Calculated properties

Compound  Space group  System  Functional  Remark  Result  expt.
Sn$_{2}$AuPd$_{8}$  Immm, no. 71  neutral Pd monovacancy (VPd) (next to 2 Au, 8 Pd and 2 Sn), 33-site supercell  PBEsol+DMFT  -  largest lasting moment of a d shell in the paramagnet 0.022 μB; largest instantaneous moment of a d shell 0.672 μB  -
InCu$_{2}$BS$_{4}$  I$\bar{4}$, no. 82  -  DFT-LDA  -  energy of mixing from CuInS2 and CuBS2 in the I-42d structure 29.31 meV/atom  -
Ca4Ni2CuC5  C2/m  (201) surface, no spin  r²SCAN  -  work function 3.22 eV  -
Pd$_{12}$NiFe$_{3}$  P4/mmm, no. 123  -  r²SCAN  -  states at the Fermi level 0.68 per eV per atom  -
S  P3221  -  optB86b-vdW  -  density 2.26 g/cm³; energy above competing phases 17 meV/atom  S (Fddd): density 2.06 g/cm³ (specific gravity)
SnNiTh  F$\bar{4}$3m, no. 216  at 600 kelvin  r²SCAN  -  frequency below which heat is carried in 100 nm grains (50%) 69 cm-1; frequency below which heat is carried in 100 nm grains (90%) 107 cm-1  -
Fe$_{3}$Y$_{2}$LaSi$_{6}$  C2/m, no. 12  -  GGA-PBEsol  -  bulk modulus 133 GPa  -
In$_{6}$YCa  P4/mmm, no. 123  -  r²SCAN  -  width of hyperbolic range 0.00 eV; mean interband ε2 from 800 to 2500 nm 51  -
Nb$_{2}$GaC (0001)/cubic GeTe (111) interface  -  -  r²SCAN+rVV10  this method failed a lab check: work of separation  work of separation 2.72 J/m²  -
IrBa$_{6}$P$_{2}$Br$_{3}$  C2/m, no. 12  at 600 kelvin  r²SCAN+rVV10  -  frequency below which heat is carried (50%) 35 cm-1; frequency below which heat is carried (90%) 77 cm-1  -
Al$_{8}$CoZn$_{3}$O$_{16}$  P$\bar{4}$m2, no. 115  -  r²SCAN+U  -  electron effective mass 0.42 m_e  -
rock-salt TaC  Fm$\bar{3}$m, no. 225  biaxial ε$_{∥}$ = -1.5%, (110) plane  DFT-LDA  -  lowest optical phonon at the zone centre (negative if imaginary) 576.7 cm⁻¹  -
VNb$_{3}$Ba$_{4}$O$_{12}$  Im$\bar{3}$m, no. 229  -  r²SCAN+U  -  states at the Fermi level per eV per atom of its element (Ba 5d) 0.027; states at the Fermi level per eV per atom of its element (Nb 4d) 0.77; states at the Fermi level per eV per atom of its element (V 3d) 0.079; states at the Fermi level per eV per atom of its element (O 2p) 0.042  -
D019 Ir$_{3}$W  -  -  BEEF-vdW  -  formation energy -0.34 eV/atom  -
SnCdAs$_{2}$  Cm, no. 8  same cell size and shape as HgSnAs$_{2}$  PBEsol+D3(BJ)  -  density of states within about 0.2 eV of the Fermi level 0.195 states/eV per atom; mean Fermi velocity 3.584 10⁵ m/s  -
MoTeSe(0001)  P$\bar{3}$m1, no. 164  -  HSE06, as a correction to r²SCAN+rVV10  -  surface ionisation energy by HSE06 5.09 eV; surface electron affinity by HSE06 4.43 eV  -
Na2BiSnBr8  P2/m  -  r²SCAN+rVV10  -  formation energy -1.07 eV/atom  -
NiAs (10$\bar{1}$0)/CaMnO$_{3}$ (100) interface  -  -  r²SCAN+rVV10  -  shortest distance across 1.82 Å; interface dipole -0.35 eV  -
Nb$_{7}$SrO$_{9}$  P4/mmm, no. 123  -  r²SCAN  -  logarithmic mean energy of the phonons that couple in r2SCAN 25.8 meV; London penetration depth without defects in r2SCAN 76 nm; coherence length without defects in r2SCAN 4360 nm; product of λ and the phonons' mean square energy in r2SCAN 379 meV²  -
Ti$_{2}$LiCl$_{6}$  C2/m, no. 12  -  r²SCAN+U+rVV10  -  energy above hull 0.0 meV/atom; density 2.68 g/cm³  -
A15 Nb3Pt  Pm-3n  -  DFT-LDA  -  density of states within about 0.4 eV of the Fermi level 1.120 states/eV per atom  -
Ta3N5  Cmcm  Ni on Ta's site, site 8f at 0 0.13 0.56  r²SCAN with HSE06 band edges  further charges may be stable  zero phonon line (hole capture at charge -2) 1.13 eV; relaxation energy (hole capture at charge -2) 0.49 eV; mean phonon energy (hole capture at charge -2) 54 meV; lower bound on the Huang Rhys factor (hole capture at charge -2) 9.0; classical barrier to nonradiative capture (hole capture at charge -2) 0.21 eV; emission peak if radiative (hole capture at charge -2) 0.64 eV  -
S in place of Si at the interface of CoSi2(001) on Si(001), sevenfold  -  1.69×10¹⁴ per cm²  HSE  another sort of site lies lower; the contact is strongly strained; a lone dopant may differ; an idealized interface; the same calculation in r2SCAN failed its lab check  segregation energy (from the interior of Si) -1.35 eV; segregation energy (from the interior of CoSi2) -0.49 eV; partition energy (inside CoSi2 less inside Si) -0.87 eV  -
AlZn$_{6}$Y$_{2}$  C2/m, no. 12  -  r²SCAN  -  mean Bader charge (Y) 1.57 e; mean Bader charge (Zn) -0.61 e; mean Bader charge (Al) 0.52 e  -